DFT results

Formula  Space group  Case  Method  Remark  Result  lab value
Bi3 La1 Mg3  R$\bar{3}$, rhombohedral  -  r2SCAN+rVV10 shifted to the HSE06 gap  -  calculated E$_{onset}$ − E$_g$ 0.34 eV; optical absorption edge at 10 μm⁻¹ (direct transitions only) 1.65 eV; direct optical absorption coefficient α at λ = 589 nm 36 per μm; ideal solar cell efficiency for a 0.5 μm thick absorber with direct absorption only 22.7 %  -
Cl6 Fr2 Ga1 K1  Fm$\bar{3}$m, cubic  -  DFT-PBEsol  -  lowest q = 0 optical phonon frequency ν$_{opt}$ (minus sign if imaginary) 28.51 1/cm; orientationally averaged electronic relative permittivity ε$_r$,∞ 2.967; optical reflectivity at a wavelength of 589 nm 9.169 %; index of refraction n for 589 nm light 1.869; absorption index k at 589 nm 0.000; index of refraction n for 193 nm light 2.744  -
Sr4Zn3Ga  Pm  -  DFT-r2SCAN  -  density 4.09 g/cm3; decomposition energy ΔE$_d$ (compound minus competing phases) 7 meV per atom; E$_{coh}$ per atom 2.08 eV/atom; N(E$_F$) 0.70 per eV per atom  -
Li1 O2  Immm, orthorhombic  -  DFT-r2SCAN  -  phonon energy at which the cumulative resistivity at 77 K reaches 50% of its total 17 meV  -
a-Zn-Sn-Ga-O (cation ratio Zn:Sn:Ga = 48:35:17)  -  -  r2SCAN+rVV10  a learned potential made the glass  isochoric specific heat capacity from harmonic phonons at 100 K 0.194 kJ/(kg K); isochoric specific heat capacity from harmonic phonons at 150 K 0.282 kJ/(kg K); isochoric specific heat capacity from harmonic phonons at 200 K 0.349 kJ/(kg K); isochoric specific heat capacity from harmonic phonons at 250 K 0.399 kJ/(kg K); isochoric specific heat capacity from harmonic phonons at 300 K 0.435 kJ/(kg K); isochoric specific heat capacity from harmonic phonons at 400 K 0.482 kJ/(kg K)  -
Mn3 Si1  Pm$\bar{3}$m, cubic  using the Mn$_3$Ge cell parameters  DFT-r2SCAN  -  electronic density of states near the Fermi level (within about 0.2 eV) 0.651 states/eV per atom; average band velocity magnitude at E$_F$ 2.767 10⁵ m/s; spin polarization around the Fermi energy -49.35 %; Hill-averaged shear modulus G$_H$ 76.34 GPa; isotropic Young's modulus in the Voigt–Reuss–Hill (VRH) scheme 182.1 GPa; C$_{11}$ 164.1 GPa  -
Au4 Ca5 Pt1  P4/mmm, tetragonal  -  DFT-r2SCAN  -  ρ × λ (worst axis) 11.9 ×10⁻¹⁶ Ω m²  -
In3 Mg1 Rh1  Cmcm, orthorhombic  -  DFT-r2SCAN  -  Mg-site V$_{zz}$ -2.00 ×10²¹ V/m²; Mg quadrupolar asymmetry parameter η$_Q$ 0.16; absolute value of the nuclear quadrupole coupling constant of magnesium 9.65 MHz; highest NQR transition frequency for Mg 2.88 MHz; Rh-site V$_{zz}$ -1.51 ×10²¹ V/m²; Rh quadrupolar asymmetry parameter η$_Q$ 0.66  -
Hf1 Mg1 Sc2  P$\bar{6}$m2, hexagonal  -  DFT-r2SCAN  the magnetic order is undecided  total magnetic moment per atom 0.0 Bohr magnetons per atom  -
Ni7 Pd1 Pt3  P1, triclinic  -  DFT-r2SCAN  -  local magnetic moment on Pd 0.28 μB  -
Br6 Li1 Na2 Pu1  R3, rhombohedral  -  r2SCAN+U  -  calculated bandgap energy 2.0 eV  -
O8 Sr6 Zr1  Fm$\bar{3}$m, cubic  Zr interstitial, growth conditions giving the lowest defect formation energy  r2SCAN with HSE06 band edges  -  E$_f$(q = -2, E$_F$ = E$_{VBM}$) 13.72 eV; E$_f$(q = -3, E$_F$ = E$_{VBM}$) 19.36 eV; E$_f$(q = -4, E$_F$ = E$_{VBM}$) 25.20 eV  -
Fe2 Ga5 In1 Y8  I4/mmm, tetragonal  -  PET-OMat-S (machine-learned potential)  -  lowest q = 0 optical phonon frequency ν$_{opt}$ (minus sign if imaginary) 49.59 1/cm  -
Pb1 Sn1  R$\bar{3}$m, rhombohedral  uniaxial strain ∥ [1$\bar{1}$00]: -3%  DFT-HSE06  -  calculated bandgap energy 0.0 eV  -
Cu3 K1 S2  C2/m, monoclinic  -  DFT-r2SCAN  -  energy above the convex hull 23 meV per atom; E$_{coh}$ per atom 3.65 eV/atom; density 4.58 g/cm3  density = 4.46 g/cm³ (CsAg3S2 type, X-ray density, X-ray diffraction)
Ti3NbIn2C2  P3m1  -  DFT-r2SCAN  -  modulus of rigidity 106 GPa; tensile modulus 257 GPa; Poisson's ratio σ 0.21; density 6.71 g/cm3; bulk modulus −V(∂P/∂V) 147 GPa; universal elastic anisotropy index 0.03  -